Simulation summary

r²SCAN with HSE06 band edges run on rhombohedral tetraaluminium tricarbide, titanium-for-aluminum substitution (Ti_Al), site 6c at 0 0 0.13, in the growth that favours it most (remark: further charges may be stable) finished: formation energy at the VBM for charge state +1 = 0.14 eV, formation energy at the VBM for charge state 0 = 2.17 eV
r²SCAN with HSE06 band edges run on CuPt-ordered InGaP2 [R3m], interstitial H, in the growth that favours it most finished: formation energy at the VBM for charge state +1 = 0.90 eV, formation energy at the VBM for charge state 0 = 2.25 eV, formation energy at the VBM for charge state -1 = 3.15 eV
r²SCAN with HSE06 band edges run on orthorhombic cadmium germanium nitride [No. 33], aluminum-for-germanium substitution (Al_Ge), in equilibrium with the phases into which the crystal would decompose (remark: further charges may be stable) finished: formation energy at the VBM for charge state +1 = 3.02 eV, formation energy at the VBM for charge state 0 = 2.33 eV, formation energy at the VBM for charge state -1 = 2.91 eV
r²SCAN with HSE06 band edges run on gahnite (zinc aluminate), aluminum vacancy defect (Vac_Al), in the growth that favours it most finished: formation energy at the VBM for charge state +1 = 5.75 eV, formation energy at the VBM for charge state -2 = 9.48 eV, formation energy at the VBM for charge state -3 = 12.45 eV
r²SCAN with HSE06 band edges run on perovskite calcium zirconium sulfide [No. 62], zirconium vacancy defect (Vac_Zr), in the growth that favours it most finished: formation energy at the VBM for charge state -2 = 5.70 eV, formation energy at the VBM for charge state -4 = 7.26 eV
r²SCAN+rVV10 with HSE06 band edges run on tetragonal cesium dysprosium sulfide (CsDyS4) [No. 125], selenium-for-sulfur substitution (Se_S), in the growth that favours it most (remark: further charges may be stable) finished: formation energy at the VBM for charge state 0 = 0.18 eV
r²SCAN+rVV10 with HSE06 band edges run on rhombohedral zirconium nitride bromide [No. 166], bromine on the nitrogen site (Br_N), in the growth that favours it most (remark: further charges may be stable) finished: formation energy at the VBM for charge state +2 = 0.45 eV
r²SCAN with HSE06 band edges run on AgI3O8 [Pnc2], interstitial H, in equilibrium with the phases into which the crystal would decompose finished: formation energy at the VBM for charge state +1 = -0.60 eV, formation energy at the VBM for charge state 0 = 2.02 eV, formation energy at the VBM for charge state -1 = 3.44 eV
r²SCAN with HSE06 band edges run on zinc-blende GeSi [F-43m], Na on Si's site, in the growth that favours it most finished: formation energy at the VBM for charge state 0 = 3.40 eV, formation energy at the VBM for charge state -1 = 4.08 eV, formation energy at the VBM for charge state -2 = 5.00 eV, formation energy at the VBM for charge state -3 = 6.14 eV
r²SCAN with HSE06 band edges run on monoclinic Y4Al2O9 [No. 14], yttrium interstitial (Y_i), in the growth that favours it most finished: formation energy at the VBM for charge state +3 = -9.73 eV, formation energy at the VBM for charge state +2 = -5.00 eV, formation energy at the VBM for charge state 0 = 5.18 eV, formation energy at the VBM for charge state -1 = 10.60 eV, formation energy at the VBM for charge state -2 = 16.30 eV
r²SCAN with HSE06 band edges run on LaCuHf2N4 [Cmcm], Hf on Cu's site, in equilibrium with the phases into which the crystal would decompose (remark: further charges may be stable) finished: formation energy at the VBM for charge state +2 = 1.73 eV, formation energy at the VBM for charge state +1 = 2.72 eV, formation energy at the VBM for charge state 0 = 3.72 eV
r²SCAN with HSE06 band edges run on orthorhombic tantalum nickel sulfide (Ta2Ni3S8) [No. 55], nickel interstitial (Ni_i), in the growth that favours it most (remark: further charges may be stable) finished: formation energy at the VBM for charge state +1 = -0.09 eV, formation energy at the VBM for charge state 0 = 0.78 eV, formation energy at the VBM for charge state -1 = 2.01 eV
r²SCAN+rVV10 with HSE06 band edges run on TaI2Cl2 [Immm], I vacancy, site 4j at 0.5 0 0.19, in equilibrium with the phases into which the crystal would decompose (remark: further charges may be stable) finished: formation energy at the VBM for charge state +1 = 0.29 eV, formation energy at the VBM for charge state 0 = 1.81 eV
r²SCAN with HSE06 band edges run on Cu2HgSiTe2S2 [C2], F on Te's site, in the growth that favours it most (remark: further charges may be stable) finished: formation energy at the VBM for charge state +1 = 0.55 eV, formation energy at the VBM for charge state -1 = 1.87 eV
r²SCAN with HSE06 band edges run on orthorhombic zinc tin oxide (ZnSn2O5) [No. 63], antimony-for-tin substitution (Sb_Sn), in the growth that favours it most finished: formation energy at the VBM for charge state +1 = -2.53 eV, formation energy at the VBM for charge state -1 = 3.67 eV
r²SCAN+rVV10 with HSE06 band edges run on CdAlAsSe [R3m], Al vacancy, in the growth that favours it most (remark: further charges may be stable) finished: formation energy at the VBM for charge state +1 = 2.37 eV, formation energy at the VBM for charge state 0 = 3.26 eV, formation energy at the VBM for charge state -1 = 4.26 eV, formation energy at the VBM for charge state -2 = 5.20 eV, formation energy at the VBM for charge state -3 = 6.86 eV
r²SCAN with HSE06 band edges run on orthorhombic barium aluminum fluoride (Ba3Al2F12) [No. 58], titanium-for-aluminum substitution (Ti_Al), in the growth that favours it most finished: formation energy at the VBM for charge state +1 = -4.20 eV, formation energy at the VBM for charge state -1 = 7.25 eV, formation energy at the VBM for charge state -2 = 16.17 eV, formation energy at the VBM for charge state -3 = 24.19 eV
r²SCAN with HSE06 band edges run on monoclinic tungstia [No. 14], carbon-for-oxygen substitution (C_O), site 4e at 0.22 0.04 0.51, in the growth that favours it most finished: formation energy at the VBM for charge state +4 = -7.46 eV
r²SCAN with HSE06 band edges run on monoclinic Hg6Si2O7 [No. 12], fluorine-for-oxygen substitution (F_O), site 8j at 0.19 0.18 0.26, in equilibrium with the phases into which the crystal would decompose finished: formation energy at the VBM for charge state +1 = -0.62 eV, formation energy at the VBM for charge state -1 = 3.47 eV
r²SCAN+rVV10 with HSE06 band edges run on orthorhombic strontium calcium phosphide (Sr2CaP2) [No. 72], calcium on the strontium site (Ca_Sr), in the growth that favours it most finished: formation energy at the VBM for charge state +3 = 1.09 eV, formation energy at the VBM for charge state +2 = 0.72 eV, formation energy at the VBM for charge state 0 = 0.36 eV, formation energy at the VBM for charge state -1 = 2.54 eV
r²SCAN+rVV10 with HSE06 band edges run on Bi2O2(TeO3) [Aem2], interstitial O, in the growth that favours it most (remark: further charges may be stable) finished: formation energy at the VBM for charge state 0 = 1.34 eV, formation energy at the VBM for charge state -1 = 3.39 eV, formation energy at the VBM for charge state -2 = 5.11 eV
r²SCAN with HSE06 band edges run on cubic strontium nitride fluoride [No. 227], nitrogen vacancy defect (Vac_N), in the growth that favours it most finished: formation energy at the VBM for charge state +3 = -2.13 eV, formation energy at the VBM for charge state +2 = -2.03 eV, formation energy at the VBM for charge state +1 = -0.72 eV, formation energy at the VBM for charge state 0 = 1.72 eV
r²SCAN with HSE06 band edges run on orthorhombic CaTiO3 [Pnma], Al on Ti's site, in the growth that favours it most (remark: further charges may be stable; By its imaginary polar vibration the perfect crystal would distort at 0 K, and these numbers are for the undistorted form) finished: formation energy at the VBM for charge state -1 = 2.01 eV
r²SCAN+rVV10 with HSE06 band edges run on tetragonal Ag2MgSiTe4 [No. 121], magnesium on the silicon site (Mg_Si), in the growth that favours it most finished: formation energy at the VBM for charge state 0 = 1.66 eV, formation energy at the VBM for charge state -1 = 1.84 eV, formation energy at the VBM for charge state -2 = 2.35 eV